At the r²SCAN+U, at the ground state's structure level, KBa4B3N6 [Im-3m, No. 229] shows a predicted position of the Eu(II) 5d state below the host CB edge of 0.17 eV.